{"compound": "Mn₂Fe₅Al", "space_group": "#123", "method": "r2SCAN", "D_calc [g/cm³]": 7.09, "decomposition energy (negative if stable) [meV atom⁻¹]": 77, "cohesive energy E_c [eV/atom]": 4.20, "D(E_F) [per eV per atom]": 0.45}
{"compound": "SrAg₂ZnIn", "space_group": "#44", "method": "r2SCAN", "shear modulus G [GPa]": 14.8, "tensile modulus [GPa]": 40.8, "Poisson's ratio": 0.38, "D_calc [g/cm³]": 6.86, "bulk modulus −V(∂P/∂V) [GPa]": 55.3, "universal anisotropy index (5G_V/G_R + K_V/K_R − 6)": 0.80}